Computed values

Q: What does r2SCAN+rVV10 with HSE06 band edges give for interstitial Mo in WMoS4 (Amm2, No. 38) (in the growth limit that most favours this defect)?
A: The formation energy (EF = Eg/2) is 3.91 eV.

Task: estimate the r2SCAN result for Ti2WIn (P4/mmm, No. 123).
Answer: indium 5p occupation number per atom 2.5 and EF-referenced center of mass of the occupied In 5p partial DOS -2.77 eV

Q: What does r2SCAN+rVV10 with HSE06 band edges give for SrTiO3 (110)/BP (110)?
A: The valence band lineup (SrTiO3 measured from BP) is -2.74 eV and the conduction band lineup (SrTiO3 measured from BP) is -1.36 eV.

Task: estimate the r2SCAN result for recoil-free γ-ray resonance absorption by tin-119 in TiIrSn (Cm, No. 8).
Answer: site-averaged isomer shift δIS (CaSnO3 or SnO2 reference) 1.51 mm/s

Task: estimate the r2SCAN result for Sr3Mg4In2 (C2/m).
Answer: ρ_calc 3.47 g/cm^3

Q: What does r2SCAN with HSE06 band edges give for interstitial H in Bi2S6O21 (P-1) (in the growth that favours it most)?
A: The formation energy in the +1 charge state with the Fermi level at the valence band maximum is -2.29 eV and the formation energy in the -1 charge state with the Fermi level at the valence band maximum is 4.18 eV.

Task: estimate the r2SCAN result for In2SnTeO8 (Cmmm, No. 65).
Answer: energy above the convex hull 49 meV per atom, cohesive energy 4.36 eV per atom, ρ_calc 6.75 g/cm^3 and formation enthalpy with spin-orbit coupling -1.595 eV per atom

Task: estimate the r2SCAN result for YGa2Al (Cmcm, No. 63).
Answer: shortest Ga–Ga distance 2.54 Å, minimum Ga–Al interatomic distance 2.67 Å and minimum Y–Ga interatomic distance 2.99 Å

Q: What does r2SCAN+rVV10 with HSE06 band edges give for Si on Ga's site in Bi3GaS6 (Cmc21)?
A: The ε(+/0) − Ev is 2.14 eV and the Ec − ε(+/0) is 0.00 eV.

Q: What does r2SCAN give for the (1 0 0) surface of CaPt2Ge2 (P4/nmm, No. 129) (top layer CaPt2Ge2, then CaPt2Ge2)?
A: The direction-averaged surface stress (tensile positive) is 1.5 N/m.

Q: What does PBEsol give for GeSi3 (P-4m2, No. 115) (+1.6% uniaxial deformation along [100])?
A: The strain energy is 2.436 meV per atom and the axial stress under uniaxial loading (tensile positive) is 2.351 GPa.

Task: estimate the r2SCAN+rVV10 result for CuInTeS (I212121, No. 24).
Answer: mean atoms-in-molecules (AIM) basin volume for Cu 15.5 Å3, mean atoms-in-molecules (AIM) basin volume for In 21.5 Å3, mean atoms-in-molecules (AIM) basin volume for Te 36.7 Å3 and mean atoms-in-molecules (AIM) basin volume for S 26.8 Å3

Q: What does r2SCAN give for Y5Ga2Sb (I4/mcm, No. 140)?
A: The CIE L* is 74, the a* (CIELAB colour) is 1, the CIELAB b* (+ yellow, − blue) is 13 and the CIE 1976 a,b chroma is 13.

Task: estimate the HSE06+SOC result for n-type carriers in CaIn2P2 (R-3m, No. 166).
Answer: Seebeck coefficient S at T = 300 K and doping concentration 1e+20 cm⁻³ -91 μV K⁻¹ and Seebeck coefficient S at T = 300 K and doping concentration 1e+21 cm⁻³ -47 μV K⁻¹

Q: What does r2SCAN give for Heusler ScPd2In (Fm-3m, No. 225)?
A: The mean atoms-in-molecules (AIM) basin volume for Sc is 10.5 Å3, the mean atoms-in-molecules (AIM) basin volume for Pd is 20.7 Å3 and the mean atoms-in-molecules (AIM) basin volume for In is 17.7 Å3.

Q: What does HSE06 give for Sb substituting for Ge complexed with Sb substituting for Ge in tetragonal GeO2?
A: The M_tot (q = +2) is 0 μ_B.